Simulation summary

r2SCAN run on zinc-blende AlN finished: Frohlich constant for electrons = 0.750, binding energy of the electron polaron = 86 meV, electron polaron mass = 0.43 m_e, dimensionless Fröhlich hole–phonon coupling constant = 1.74, hole-polaron binding energy E_b = 202 meV, m* (hole polaron) = 2.3 m_e
r2SCAN run on Ca2MgPd3Ge4 [P-4m2, tetragonal] (remark: metallic, and in good metals electrons carry most of the heat) finished: Pugh's ductility index (B/G) = 3.40, longitudinal elastic wave velocity (v_l) = 4.42 km/s, speed of sound (transverse waves) = 2.03 km/s, mean sound speed = 2.29 km/s, Debye temperature θ_D = 254 K, lower limit of lattice thermal conductivity = 0.65 W/(m·K)